Task: estimate the DFT-PBEsol result for HfMo3N4 in P-6m2, hexagonal.
Answer: electrical resistivity at 300 K 64.0 μΩ-cm

Q: What does r2SCAN0 give for beryllium chloride in I213, cubic?
A: The ΔHf is -1.66 eV per atom.
Measurements on BeCl2 (phase not stated) find a formation enthalpy of -118.5 kcal/mol (298 K).